DFT results

With HSE06+D3, we obtain for AgNCS in P21/m, no. 11 a cell volume V (Z = 2) of 149.8 Å³.
Calculations on Rb3Mg3H2F7 in Pmmm, no. 47 with r2SCAN+rVV10 yield a cell volume V (Z = 1) of 199.0 Å³ and a volume per atom of 13.27 Å³.
Calculations on Li2V6O13 in C2/m, no. 12 with r2SCAN+U yield a cell volume V (42 atoms) of 467.0 Å³ and a volume per atom of 11.12 Å³.
Calculations on CuO (cupric oxide) in P3m1, no. 156 with GGA-PBEsol yield a cell volume V of 131.9 Å³, a number of atoms in the cell of 12 and a volume per atom of 10.99 Å³.
Calculations on Ba2Pd4GaSn in Pmm2, no. 25 with GGA-PBEsol yield a cell volume V (8 atoms) of 191.9 Å³.
Calculations on TiCuAl in P3m1, no. 156 with GGA-PBE yield a cell volume V of 45.01 Å³ and a number of formula units Z of 1.
Calculations on Ru2CuAl3 in Amm2, no. 38 with HSE yield a cell volume V of 161.4 Å³ and a number of formula units Z of 2.
Calculations on W2CuAl5 in P4/mmm with r2SCAN+rVV10 yield a cell volume V of 115.1 Å³, a number of atoms in the cell of 8 and a volume per atom of 14.39 Å³.
With GGA-PBEsol, we obtain for Ca6Mg23 in Fm-3m, no. 225 a cell volume V of 3028 Å³ and a number of formula units Z of 4.
With PET-OMat-S (machine-learned potential), we obtain for BeHg2ZnTe4 in R3m, no. 160 a cell volume V (hexagonal axes, Z = 3) of 752.1 Å³ and a volume per atom of 31.34 Å³.
Calculations on TaCo2Al3 in P4/mmm, no. 123 with LDA yield a cell volume V of 75.61 Å³ and a number of atoms in the cell of 6.
Calculations on FePt5 in C2/m, no. 12 with GGA-PBEsol (remark: doubtful: the run may have ended in a false, metastable or unconverged electronic or spin state) yield a cell volume V (12 atoms) of 170.8 Å³.